DFT results

At the HSE06 level, neutral V_O (site 2 of 3) in BaO₆Br₂ (C2/c) (36-site supercell) shows a calculated widest gap near the Fermi level of 4.303 eV and a calculated gap between filled and empty levels of 4.303 eV.

According to MS-B86bl, Li_Au in AuInSn (P6₃mc) (site fraction 1/8) has a density of states within about 0.4 eV of the Fermi level of 0.393 states/eV per atom.

At the r²SCAN level, Pd₄PtIn (Cmmm) shows a resistivity times mean free path along worst axis of 12.5 ×10⁻¹⁶ Ω m².

At the r²SCAN level, NdMg₅Ni (Cmcm) shows an elastic constant (C11) of 70.0 GPa, an elastic constant (C12) of 38.0 GPa, an elastic constant (C13) of 46.5 GPa, an elastic constant (C22) of 85.8 GPa, an elastic constant (C23) of 27.1 GPa and an elastic constant (C33) of 63.6 GPa.

According to r²SCAN, RhPt6Zn (P4/mmm) has a magnetisation of 0.21 T and a spin polarisation at Fermi level of -18 %.

According to r2SCAN+rVV10 shifted to the HSE06 gap, Cs₃NaNp₂S₆ (C2/m) has a refractive index at long wavelengths of 2.15, an electronic permittivity of 4.64, a refractive index at 589 nm of 2.28, a birefringence at long wavelengths of 0.107, a birefringence at 589 nm of 0.192 and an onset of direct absorption at 1 per μm of 2.57 eV.

At the GW (G0W0@r2SCAN) level, Ba₃In(BO₃)₃ (R3̄) shows a calculated least direct gap of 6.57 eV, a quasiparticle weight at valence top of 0.78, a quasiparticle weight at conduction bottom of 0.85, a calculated band gap with spin-orbit coupling of 6.39 eV and a calculated least direct gap with spin-orbit coupling of 6.57 eV.

According to r²SCAN, Ag₆ZnGa (P1̄) has a plasma frequency of 6.88 eV, a rms Fermi velocity of 9.57 ×10⁵ m/s, a resistivity times mean free path of 10.8 ×10⁻¹⁶ Ω m², a lowest plasma frequency of 5.99 eV, a highest plasma frequency of 7.29 eV and a resistivity times mean free path along best axis of 9.70 ×10⁻¹⁶ Ω m².

At the r²SCAN level, Na₂AgF₄ (P2₁/c) shows an energy above hull of 0.0 meV/atom, a cohesive energy of 3.49 eV/atom and a density of 4.03 g/cm³.

According to r²SCAN, BaCa₆V₄O₁₇ (R3̄m) has a bulk over shear modulus of 2.35, a longitudinal sound speed of 6.30 km/s, a transverse sound speed of 3.28 km/s, a mean sound speed of 3.67 km/s, a Debye temperature of 452 K and a minimum lattice thermal conductivity of 1.2 W/(m K).

According to r2SCAN+U, GeVF₄ (Pmn2₁) has a mean electron mass of 1.10 electron masses.

At the r2SCAN+rVV10 level, Al₀.₅₉Y₀.₂₈Hf₀.₁₃Ox glass (remark: a learned potential made the glass) shows a density of 4.775 g/cm³, a Young's modulus of 130.412 GPa, a mean coordination of the cations of 5.338, a mean bond length of 2.023 Å and a formation energy of -3.489 eV/atom.